First-principles data

With r2SCAN meta-GGA, we obtain for Ti<sub>2</sub>Zr<sub>2</sub>Fe<sub>3</sub>Li<sub>2</sub>Na<sub>3</sub>O<sub>15</sub> (P321) an enthalpy of formation of -2.57 eV per atom.
With r2SCAN meta-GGA, we obtain for In<sub>8</sub>Ni<sub>4</sub>Sc (I4/mmm) an enthalpy of formation of -0.16 eV per atom.
With HSE06 hybrid DFT, we obtain for TaVSe<sub>4</sub> (P2/c) (remark: doubtful) an enthalpy of formation of -0.83 eV per atom.
With optB88-vdW, we obtain for VCu<sub>2</sub>MgTe<sub>4</sub> (I-42m) (remark: doubtful: it includes the strain energy of another functional's geometry) an enthalpy of formation of -0.25 eV per atom.
Calculations on MgNi2AsO6 (P1) with r2SCAN+U yield an enthalpy of formation of -1.64 eV per atom.
Calculations on Al<sub>3</sub>Pt<sub>4</sub>Mg (Pmma) with r2SCAN meta-GGA yield an enthalpy of formation of -1.00 eV per atom.
With r2SCAN+rVV10, we obtain for NaGaHfCl6 (P-31c) an enthalpy of formation of -1.87 eV per atom.
Calculations on Sn7GeO16 (Immm) (no spin) with r2SCANh yield an enthalpy of formation of -1.84 eV per atom.
With r2SCAN meta-GGA, we obtain for Sr6Cd2As2S5 (R-3m) an enthalpy of formation of -1.90 eV per atom.
With AM05, we obtain for PbIn<sub>2</sub>BaO<sub>6</sub> (R-3) (remark: doubtful: it includes the strain energy of another functional's geometry) an enthalpy of formation of -1.57 eV per atom.
Calculations on Pd2AuIn2 (P3m1) with HSE06 hybrid DFT (remark: doubtful: it includes the strain energy of another functional's geometry) yield an enthalpy of formation of -0.53 eV per atom.
Calculations on AuAgY<sub>2</sub>Ba<sub>2</sub>Se<sub>2</sub>Te<sub>4</sub> (Amm2) with HSE06 hybrid DFT (remark: doubtful: it includes the strain energy of another functional's geometry) yield an enthalpy of formation of -1.57 eV per atom.
Calculations on LuNa<sub>3</sub>Cl<sub>6</sub> (R3) with PET-MAD-S 1.6+D3(BJ) (machine-learned potential) yield an enthalpy of formation of -2.36 eV per atom.
With r2SCAN meta-GGA, we obtain for BiCa<sub>4</sub>Sb<sub>3</sub> (Pm-3m) an enthalpy of formation of -0.76 eV per atom.
Calculations on Cd3ZnSe3Te (P3m1) with DFT (PBEsol) yield an enthalpy of formation of -0.53 eV per atom.
Calculations on NaLi2AsO4 (Pmn21) with r2SCAN meta-GGA yield an enthalpy of formation of -2.02 eV per atom.
Calculations on Rh<sub>4</sub>MnTa<sub>3</sub> (I4/mmm) with PET-OMat-S (machine-learned potential) yield an enthalpy of formation of -0.42 eV per atom.
Calculations on ZrLaGe (P4/nmm) with r2SCAN meta-GGA yield an enthalpy of formation of -0.75 eV per atom.
With r2SCAN meta-GGA, we obtain for Li4InTcO6 (C2) an enthalpy of formation of -1.94 eV per atom.
With r2SCAN meta-GGA, we obtain for FeYB<sub>4</sub> (Pbam) an enthalpy of formation of -0.59 eV per atom.
With r2SCAN+rVV10, we obtain for Au<sub>4</sub>SrS<sub>3</sub> (R-3c) an enthalpy of formation of -0.63 eV per atom.
With r2SCAN+rVV10, we obtain for PdAu<sub>6</sub> (P4/mmm) an enthalpy of formation of 0.01 eV per atom.
Calculations on NbOF (R-3) with r2SCAN meta-GGA yield an enthalpy of formation of -2.77 eV per atom.
With r2SCAN+rVV10, we obtain for SnLa<sub>2</sub>S<sub>5</sub> (Pbam) an enthalpy of formation of -1.82 eV per atom.